Computed values

formula & space group & functional & remark & magnetic moment [μB per formula unit] \\
\hline
LiP$_{5}$ & Amm2, no. 38 & r2SCAN & - & 0.00 \\
Cs2O & P-3m1 & optB86b-vdW & - & 0.00 \\
CH$_{3}$BF$_{2}$ & P2$_{1}$/m, no. 11 & r2SCAN+D4 & - & 0.00 \\
BeIr$_{3}$B$_{2}$ & P6$_{3}$/mmc, no. 194 & r2SCAN & - & 0.00 \\
TaMnFeCo & F-43m & r2SCAN & - & 5.06 \\
Pu2Al3Ge3 & Pmmm & r2SCAN+rVV10 & - & 0.00 \\
TiHfBaEuO$_{6}$ & F$\bar{4}$3m, no. 216 & LAK & another spin order may be lower & 7.0 \\
Tl6AsCl3 & R-3c & r2SCAN+rVV10 & - & 0.00 \\
OsBaK$_{2}$O$_{6}$ & Pc, no. 7 & PBE & - & 0.00 \\
SnMgN$_{2}$ & R$\bar{3}$m, no. 166 & r2SCANh & - & 0.00 \\
Co$_{2}$USi$_{2}$ & Fmmm, no. 69 & r2SCAN-L & another spin order may be lower & 0.66 \\
ZrCuTlS$_{3}$ & Cmcm, no. 63 & HSE06 & - & 0.00 \\
TiCa$_{6}$O$_{8}$ & Fm$\bar{3}$m, no. 225 & HSE06 & - & 0.00 \\
Sn3O2F2 & Fdd2 & r2SCAN+rVV10 & - & 0.00 \\
Sn$_{2}$Gd & Cmcm, no. 63 & PBEsol & other calculations of this phase find no net moment & 7.05 \\
Ta$_{2}$Rb$_{2}$O$_{3}$F$_{6}$ & P$\bar{3}$m1, no. 164 & HSE06 & - & 0.00 \\
ZrTi2Nb4In & P4/mmm & r2SCAN & - & 0.00 \\
scheelite-type PrAsO$_{4}$ & - & TASK & other calculations of this phase find no net moment & 2.00 \\
AuKF$_{6}$ & R$\bar{3}$m, no. 166 & r2SCAN & - & 0.00 \\
VAg$_{3}$O$_{4}$ & Pnma, no. 62 & HSE06 & - & 0.00 \\
NbFeS$_{4}$ & P$\bar{6}$m2, no. 187 & LDA & another spin order may be lower & 1.26 \\
BaPrAlO4 & I4mm & LDA & another spin order may be lower & 2.00 \\
Cr7HgO12 & R-3 & PBE+U & another spin order may be lower & 20.0 \\
MgSc$_{8}$ & Fmmm, no. 69 & r2SCAN & - & 0.48 \\
NiPdCoFe & Pmmm, no. 47 & PBE & another spin order may be lower & 5.55 \\
LaBa$_{3}$H$_{8}$ & Pm$\bar{3}$m, no. 221 & r2SCAN & - & 0.00 \\
Sc$_{2}$CuO$_{4}$ & I4$_{1}$/amd, no. 141 & r2SCAN & the magnetic order is undecided & 0.00 \\
In$_{2}$MgTe$_{3}$ & R3m, no. 160 & r2SCAN+rVV10 & - & 0.00 \\
Al$_{3}$Cu$_{10}$Hf$_{3}$ & Pm$\bar{3}$m, no. 221 & r2SCAN & - & 0.00 \\
CuNi$_{8}$ & Immm, no. 71 & r2SCAN & - & 5.65 \\
InFe$_{3}$Mg$_{2}$ & R$\bar{3}$m, no. 166 & PBEsol & another spin order may be lower & 6.60 \\
Al$_{3}$La$_{6}$LiSe$_{14}$ & P3, no. 143 & r2SCAN & - & 0.00 \\